Simulation summary

LaPtCuSn2 [I-4m2] by r2SCAN → E_hull 91 meV/atom, cohesive energy E_c 4.68 eV atom⁻¹, density of states at the Fermi level 0.38 per eV per atom, γ_band 4.45 mJ/(mol K²), ρ 9.35 g/cm3, E_form (SOC) -0.665 eV atom⁻¹
tetragonal ordered BaAg2Sn1.5Ge0.5 [P-4m2, tetragonal] by r2SCAN → E_hull 57 meV/atom, cohesive energy E_c 3.28 eV atom⁻¹, density of states at the Fermi level 0.45 per eV per atom, γ_band 5.35 mJ/(mol K²), ρ 7.22 g/cm3, E_form (SOC) -0.363 eV atom⁻¹
tetragonal Ag1 Bi4 La2 [P-4m2, tetragonal] by r2SCAN+rVV10 → E_hull 53 meV/atom, cohesive energy E_c 3.84 eV atom⁻¹, density of states at the Fermi level 0.49 per eV per atom, γ_band 8.05 mJ/(mol K²), ρ 9.40 g/cm3, E_form (SOC) -0.739 eV atom⁻¹
cubic Ag1 Au1 In1 Mg1 [F-43m, cubic] by r2SCAN → E_hull 48 meV/atom, cohesive energy E_c 2.90 eV atom⁻¹, density of states at the Fermi level 0.22 per eV per atom, γ_band 2.04 mJ/(mol K²), ρ 9.92 g/cm3, E_form (SOC) -0.311 eV atom⁻¹
orthorhombic Ag1 Ba2 Si3 [Fmmm, orthorhombic] by r2SCAN → E_hull 0.0 meV/atom, cohesive energy E_c 4.01 eV atom⁻¹, density of states at the Fermi level 0.17 per eV per atom, γ_band 2.40 mJ/(mol K²), ρ 4.84 g/cm3
orthorhombic Ru1 Ta3 [Immm, orthorhombic] by r2SCAN → E_hull 29 meV/atom, cohesive energy E_c 7.83 eV atom⁻¹, density of states at the Fermi level 0.46 per eV per atom, γ_band 4.36 mJ/(mol K²), ρ 15.94 g/cm3, E_form (SOC) -0.294 eV atom⁻¹
tetragonal H4 N1 Te2 [I-42m, tetragonal] by r2SCAN+rVV10 → E_hull 27 meV/atom, cohesive energy E_c 2.95 eV atom⁻¹, density of states at the Fermi level 0.12 per eV per atom, γ_band 2.03 mJ/(mol K²), ρ 3.91 g/cm3, E_form (SOC) -0.216 eV atom⁻¹
rhombohedral Cu1 Ir1 Sr2 [R3m, rhombohedral] by r2SCAN+rVV10 → E_hull 18 meV/atom, cohesive energy E_c 4.06 eV atom⁻¹, density of states at the Fermi level 0.51 per eV per atom, γ_band 4.84 mJ/(mol K²), ρ 5.87 g/cm3, E_form (SOC) -0.141 eV atom⁻¹
orthorhombic Co3 Pt3 Zr2 [Pmmm, orthorhombic] by r2SCAN → E_hull 99 meV/atom, cohesive energy E_c 5.97 eV atom⁻¹, density of states at the Fermi level 0.30 per eV per atom, γ_band 5.60 mJ/(mol K²), ρ 13.33 g/cm3, E_form (SOC) -0.630 eV atom⁻¹
YNi3As2 [P-3m1] by r2SCAN → E_hull 60 meV/atom, cohesive energy E_c 4.68 eV atom⁻¹, density of states at the Fermi level 0.54 per eV per atom, γ_band 7.68 mJ/(mol K²), ρ 7.74 g/cm3
YCu2Te3 [C2/m] by r2SCAN+rVV10 → E_hull 59 meV/atom, cohesive energy E_c 4.04 eV atom⁻¹, density of states at the Fermi level 0.42 per eV per atom, γ_band 6.00 mJ/(mol K²), ρ 6.18 g/cm3, E_form (SOC) -0.686 eV atom⁻¹
orthorhombic Ag1 Br4 Cu1 Li1 [Imma, orthorhombic] by r2SCAN+U+rVV10 → E_hull 49 meV/atom, density of states at the Fermi level 0.09 per eV per atom, γ_band 1.47 mJ/(mol K²), ρ 5.11 g/cm3